Calculated properties

With r²SCAN+rVV10, we obtain for CsLiAuSb [#160] a Li quadrupolar coupling constant C$_{Q}$ (absolute value) of 0.243 MHz, a highest zero-field quadrupole resonance frequency of the Li nuclei of 0.121 MHz, a Sb-site V$_{zz}$ of -16.0 ×10²¹ V/m², a quadrupole asymmetry parameter for antimony of 0.00, a Sb quadrupolar coupling constant C$_{Q}$ (absolute value) of 210 MHz and a highest zero-field quadrupole resonance frequency of the Sb nuclei of 62.9 MHz.